Computed values

Within PBEsol, harmonic, tetragonal In$_{4}$Au$_{3}$La in No. 123 (element: La) is found to have an edge ratio ν$_{high}$/ν$_{low}$ of the lowest-frequency vibrational band gap calculated with PBEsol (1 if no gap opens) of 1, a PBEsol zero-point energy of 17.8 meV atom⁻¹, a vibrational entropy at 298 K (PBEsol) of 381.6 J/(mol K), a constant-volume heat capacity at 298 K (PBEsol, harmonic approximation) of 195.2 J/(mol K), a La-projected mean phonon frequency from PBEsol of 67 cm^-1 and a single-axis r.m.s. vibration amplitude of lanthanum at 298 K calculated with the PBEsol functional of 0.121 Å.